Computed values

We ran r2SCAN on La2Pt4CuSn3 intermetallic in P-4m2 and found that its energy above hull is 54 meV/atom, its cohesive energy is 5.30 eV/atom, its states at Fermi level is 0.47 per eV per atom, its unenhanced Sommerfeld coefficient is 11.1 mJ/(mol K²), its density is 11.27 g/cm³ and its formation energy with spin-orbit coupling is -0.850 eV/atom. When La2MgPtSe5 (lanthanum magnesium platinum selenide) in P2_1 is calculated with PET-MAD, harmonic, on a structure that the potential relaxed and DFT didn't, the ratio of the lowest phonon gap's upper edge to its lower (1 if there is no gap) by a learned potential is 1.05, the zero-point energy by a learned potential is 24.3 meV per atom and the vibrational entropy at 298 K by a learned potential is 362.7 J/(mol K). When Mg3MoN3 in Cmcm is calculated with PBEsol+DMFT, the electronic heat capacity coefficient γ is 2.716 mJ/(mol K²). We ran r2SCAN+U on Ni4TiGeO8 in F-43m and found that its isochoric heat capacity (50 K) is 22 J/(mol K), its isochoric heat capacity (100 K) is 90 J/(mol K), its isochoric heat capacity (200 K) is 203 J/(mol K), its isochoric heat capacity (298 K) is 262 J/(mol K), its isochoric heat capacity (600 K) is 322 J/(mol K) and its isochoric heat capacity (1000 K) is 339 J/(mol K).